First-principles data

We ran HSE06 hybrid DFT on CsTe2O6 (R-3m, #166) and found that its volume of the conventional unit cell (hexagonal axes, 54 atoms) is 847.8 Å³ and its volume per atom is 15.70 Å³.
We ran SevenNet-l3i5 (machine-learned potential) on ScGaBr6 (Fm-3m, #225) and found that its unit cell volume (32 atoms) is 1195 Å³.